First-principles data

Within r2SCAN, cubic RbAg<sub>3</sub>Ca<sub>4</sub>F<sub>12</sub> [Im-3, no. 204] is found to have a V<sub>zz</sub> at the Rb nucleus of 0.00 ×10²¹ V/m², a V<sub>zz</sub> at the Ag nucleus of 15.4 ×10²¹ V/m², a η of the EFG at Ag of 0.07, a V<sub>zz</sub> at the Ca nucleus of -0.16 ×10²¹ V/m², a η of the EFG at Ca of 0.00 and a magnitude of e²qQ/h at the Ca site of 0.158 MHz.
orthorhombic Li<sub>2</sub>PbCdF<sub>8</sub> [Cmmm, no. 65] was studied in r2SCAN, where its V<sub>zz</sub> at the Li nucleus equals -0.027 ×10²¹ V/m², its η of the EFG at Li equals 0.10, its magnitude of e²qQ/h at the Li site equals 0.026 MHz, its frequency of the uppermost Li NQR line equals 0.013 MHz, its V<sub>zz</sub> at the Pb nucleus equals 21.3 ×10²¹ V/m² and its η of the EFG at Pb equals 0.89.
trigonal CsKGeF<sub>6</sub> [P312, no. 149] was studied in r2SCAN, where its V<sub>zz</sub> at the F nucleus equals 13.4 ×10²¹ V/m² and its η of the EFG at F equals 0.05.
rhombohedral Bi<sub>2</sub>(SO<sub>4</sub>)<sub>3</sub> [R-3, no. 148] was studied in r2SCAN, where its V<sub>zz</sub> at the S nucleus equals 0.80 ×10²¹ V/m², its η of the EFG at S equals 0.97, its magnitude of e²qQ/h at the S site equals 1.35 MHz and its frequency of the uppermost S NQR line equals 0.773 MHz.
tetragonal LiV<sub>2</sub>F<sub>6</sub> [P4<sub>2</sub>/mnm, no. 136] was studied in r²SCAN+U, where its V<sub>zz</sub> at the Li nucleus equals -0.05 ×10²¹ V/m², its η of the EFG at Li equals 0.31, its magnitude of e²qQ/h at the Li site equals 0.051 MHz, its frequency of the uppermost Li NQR line equals 0.026 MHz, its V<sub>zz</sub> at the V nucleus equals -4.65 ×10²¹ V/m² and its η of the EFG at V equals 0.39.
Within r2SCAN, orthorhombic LaZn [Cmcm, no. 63] is found to have a V<sub>zz</sub> at the Zn nucleus of 5.56 ×10²¹ V/m², a η of the EFG at Zn of 0.03, a magnitude of e²qQ/h at the Zn site of 16.4 MHz and a frequency of the uppermost Zn NQR line of 4.92 MHz.
orthorhombic PrLuSe<sub>3</sub> [Cmcm, no. 63] was studied in r²SCAN+rVV10, where its V<sub>zz</sub> at the Lu nucleus equals -8.20 ×10²¹ V/m², its η of the EFG at Lu equals 0.27, its magnitude of e²qQ/h at the Lu site equals 692 MHz and its frequency of the uppermost Lu NQR line equals 147 MHz.
Within r2SCAN, CsZn4(BO3)(PO4)2 [P21/m] is found to have a V<sub>zz</sub> at the Cs nucleus of -10.5 ×10²¹ V/m², a η of the EFG at Cs of 0.92, a magnitude of e²qQ/h at the Cs site of 0.869 MHz, a frequency of the uppermost Cs NQR line of 0.169 MHz, a V<sub>zz</sub> at the B nucleus of 2.56 ×10²¹ V/m² and a η of the EFG at B of 0.02.
monoclinic Sc<sub>2</sub>CuZn<sub>2</sub> [C2/m, no. 12] was studied in r2SCAN, where its V<sub>zz</sub> at the Cu nucleus equals 3.10 ×10²¹ V/m², its η of the EFG at Cu equals 0.90, its magnitude of e²qQ/h at the Cu site equals 16.5 MHz and its frequency of the uppermost Cu NQR line equals 9.31 MHz.
Within r²SCAN+U, monoclinic BiVSbO<sub>6</sub> [C2/c, no. 15] is found to have a V<sub>zz</sub> at the Bi nucleus of -12.6 ×10²¹ V/m², a η of the EFG at Bi of 0.80, a magnitude of e²qQ/h at the Bi site of 129 MHz, a frequency of the uppermost Bi NQR line of 20.3 MHz, a V<sub>zz</sub> at the V nucleus of 7.21 ×10²¹ V/m² and a η of the EFG at V of 0.06.
Ta3Nb6Rh [P21/m] was studied in r2SCAN, where its V<sub>zz</sub> at the Rh nucleus equals -3.93 ×10²¹ V/m² and its η of the EFG at Rh equals 0.79.
Within r2SCAN, pyrochlore Pr<sub>2</sub>Zr<sub>2</sub>O<sub>7</sub> is found to have a V<sub>zz</sub> at the Zr nucleus of 12.3 ×10²¹ V/m², a η of the EFG at Zr of 0.00, a magnitude of e²qQ/h at the Zr site of 52.5 MHz and a frequency of the uppermost Zr NQR line of 15.7 MHz.
Within r²SCAN+rVV10, trigonal Ba<sub>2</sub>TeBr<sub>2</sub> [P-3m1, no. 164] is found to have a V<sub>zz</sub> at the Ba nucleus of 2.68 ×10²¹ V/m², a η of the EFG at Ba of 0.00, a magnitude of e²qQ/h at the Ba site of 15.3 MHz, a frequency of the uppermost Ba NQR line of 7.65 MHz, a V<sub>zz</sub> at the Te nucleus of -3.60 ×10²¹ V/m² and a η of the EFG at Te of 0.00.
Within r²SCAN+rVV10, Ba2Cu2Ga [R-3m] is found to have a V<sub>zz</sub> at the Ba nucleus of -8.33 ×10²¹ V/m², a η of the EFG at Ba of 0.00, a magnitude of e²qQ/h at the Ba site of 47.5 MHz, a frequency of the uppermost Ba NQR line of 23.8 MHz, a V<sub>zz</sub> at the Cu nucleus of 6.70 ×10²¹ V/m² and a η of the EFG at Cu of 0.00.
Within r2SCAN, tetragonal Mg<sub>4</sub>Pt<sub>5</sub>Ga [P4/mmm, no. 123] is found to have a V<sub>zz</sub> at the Ga nucleus of -2.24 ×10²¹ V/m², a η of the EFG at Ga of 0.00, a magnitude of e²qQ/h at the Ga site of 9.26 MHz and a frequency of the uppermost Ga NQR line of 4.63 MHz.
Within r²SCAN+rVV10, orthorhombic Ca<sub>3</sub>TeSe<sub>2</sub> [Immm, no. 71] is found to have a V<sub>zz</sub> at the Te nucleus of 3.40 ×10²¹ V/m², a η of the EFG at Te of 0.02, a V<sub>zz</sub> at the Se nucleus of -1.13 ×10²¹ V/m² and a η of the EFG at Se of 0.81.
Within r2SCAN, orthorhombic La<sub>6</sub>Zn<sub>5</sub>Sb [Cmmm, no. 65] is found to have a V<sub>zz</sub> at the Sb nucleus of -5.39 ×10²¹ V/m², a η of the EFG at Sb of 0.49, a magnitude of e²qQ/h at the Sb site of 70.7 MHz and a frequency of the uppermost Sb NQR line of 20.3 MHz.
Within r2SCAN, CsS2IO8 [C2/m] is found to have a V<sub>zz</sub> at the Cs nucleus of -2.29 ×10²¹ V/m², a η of the EFG at Cs of 0.37, a magnitude of e²qQ/h at the Cs site of 0.190 MHz, a frequency of the uppermost Cs NQR line of 0.040 MHz, a V<sub>zz</sub> at the S nucleus of -5.59 ×10²¹ V/m² and a η of the EFG at S of 0.43.
monoclinic Bi(NO<sub>3</sub>)<sub>3</sub> [P2<sub>1</sub>/c, no. 14] was studied in r²SCAN+rVV10, where its V<sub>zz</sub> at the Bi nucleus equals 11.0 ×10²¹ V/m², its η of the EFG at Bi equals 0.90, its magnitude of e²qQ/h at the Bi site equals 112 MHz and its frequency of the uppermost Bi NQR line equals 17.4 MHz.
tetragonal Pd<sub>5</sub>Ag<sub>4</sub>Zn [P4/mmm, no. 123] was studied in r2SCAN, where its V<sub>zz</sub> at the Zn nucleus equals -1.00 ×10²¹ V/m², its η of the EFG at Zn equals 0.00, its magnitude of e²qQ/h at the Zn site equals 2.94 MHz and its frequency of the uppermost Zn NQR line equals 0.883 MHz.
tetragonal Hf<sub>2</sub>CrAl [P4/mmm, no. 123] was studied in r2SCAN, where its V<sub>zz</sub> at the Hf nucleus equals 2.78 ×10²¹ V/m², its η of the EFG at Hf equals 0.00, its magnitude of e²qQ/h at the Hf site equals 226 MHz, its frequency of the uppermost Hf NQR line equals 48.5 MHz, its V<sub>zz</sub> at the Cr nucleus equals 3.97 ×10²¹ V/m² and its η of the EFG at Cr equals 0.00.
InNbO3 [R-3] was studied in r2SCAN, where its V<sub>zz</sub> at the In nucleus equals -6.69 ×10²¹ V/m², its η of the EFG at In equals 0.00, its magnitude of e²qQ/h at the In site equals 125 MHz, its frequency of the uppermost In NQR line equals 20.8 MHz, its V<sub>zz</sub> at the Nb nucleus equals 3.97 ×10²¹ V/m² and its η of the EFG at Nb equals 0.00.
Within r2SCAN, hexagonal K<sub>3</sub>Si(NO<sub>3</sub>)F<sub>6</sub> [P6<sub>3</sub>/mmc, no. 194] is found to have a V<sub>zz</sub> at the Si nucleus of 0.016 ×10²¹ V/m², a η of the EFG at Si of 0.00, a V<sub>zz</sub> at the N nucleus of -0.36 ×10²¹ V/m², a η of the EFG at N of 0.00, a magnitude of e²qQ/h at the N site of 0.180 MHz and a frequency of the uppermost N NQR line of 0.135 MHz.
monoclinic RbAgHfTeSeS [P2<sub>1</sub>/m, no. 11] was studied in r²SCAN+rVV10, where its V<sub>zz</sub> at the Rb nucleus equals 2.82 ×10²¹ V/m², its η of the EFG at Rb equals 0.50, its magnitude of e²qQ/h at the Rb site equals 9.10 MHz, its frequency of the uppermost Rb NQR line equals 4.73 MHz, its V<sub>zz</sub> at the Ag nucleus equals -0.60 ×10²¹ V/m² and its η of the EFG at Ag equals 0.27.
monoclinic La<sub>6</sub>BiSe<sub>3</sub>S<sub>2</sub> [C2/m, no. 12] was studied in r²SCAN+rVV10, where its V<sub>zz</sub> at the Bi nucleus equals 2.42 ×10²¹ V/m², its η of the EFG at Bi equals 0.66, its magnitude of e²qQ/h at the Bi site equals 24.7 MHz, its frequency of the uppermost Bi NQR line equals 3.97 MHz, its V<sub>zz</sub> at the S nucleus equals -0.68 ×10²¹ V/m² and its η of the EFG at S equals 0.19.
Within r2SCAN, tetragonal Sr<sub>2</sub>Rh<sub>4</sub>Ga<sub>3</sub>Sn [P-4m2, no. 115] is found to have a V<sub>zz</sub> at the Sr nucleus of 0.47 ×10²¹ V/m², a η of the EFG at Sr of 0.06, a magnitude of e²qQ/h at the Sr site of 3.47 MHz, a frequency of the uppermost Sr NQR line of 0.578 MHz, a V<sub>zz</sub> at the Sn nucleus of -7.45 ×10²¹ V/m² and a η of the EFG at Sn of 0.00.
CeCr2Si2C [P4/mmm] was studied in r2SCAN, where its V<sub>zz</sub> at the Cr nucleus equals -4.81 ×10²¹ V/m², its η of the EFG at Cr equals 0.20, its magnitude of e²qQ/h at the Cr site equals 17.5 MHz, its frequency of the uppermost Cr NQR line equals 8.79 MHz, its V<sub>zz</sub> at the Si nucleus equals 1.93 ×10²¹ V/m² and its η of the EFG at Si equals 0.00.
LaAg2F8 [I422] was studied in r2SCAN, where its V<sub>zz</sub> at the Ag nucleus equals -16.1 ×10²¹ V/m², its η of the EFG at Ag equals 0.10, its V<sub>zz</sub> at the La nucleus equals -0.44 ×10²¹ V/m², its η of the EFG at La equals 0.00, its magnitude of e²qQ/h at the La site equals 2.18 MHz and its frequency of the uppermost La NQR line equals 0.467 MHz.
Within r2SCAN, CsKReF6 [P-31c] is found to have a V<sub>zz</sub> at the F nucleus of 10.5 ×10²¹ V/m² and a η of the EFG at F of 0.04.
Within r2SCAN, tetragonal Y<sub>2</sub>MgAu<sub>4</sub>Al<sub>3</sub> [P-4m2, no. 115] is found to have a V<sub>zz</sub> at the Y nucleus of 3.14 ×10²¹ V/m², a η of the EFG at Y of 0.29, a V<sub>zz</sub> at the Mg nucleus of 0.11 ×10²¹ V/m², a η of the EFG at Mg of 0.00, a magnitude of e²qQ/h at the Mg site of 0.520 MHz and a frequency of the uppermost Mg NQR line of 0.156 MHz.
monoclinic Pd<sub>8</sub>Au<sub>2</sub>In [C2/m, no. 12] was studied in r2SCAN, where its V<sub>zz</sub> at the In nucleus equals -1.06 ×10²¹ V/m², its η of the EFG at In equals 0.05, its magnitude of e²qQ/h at the In site equals 19.7 MHz and its frequency of the uppermost In NQR line equals 3.29 MHz.
orthorhombic BaLaAuSe<sub>3</sub> [Cmcm, no. 63] was studied in r²SCAN+rVV10, where its V<sub>zz</sub> at the Ba nucleus equals -2.69 ×10²¹ V/m², its η of the EFG at Ba equals 0.52, its magnitude of e²qQ/h at the Ba site equals 15.4 MHz, its frequency of the uppermost Ba NQR line equals 8.02 MHz, its V<sub>zz</sub> at the La nucleus equals 3.32 ×10²¹ V/m² and its η of the EFG at La equals 0.37.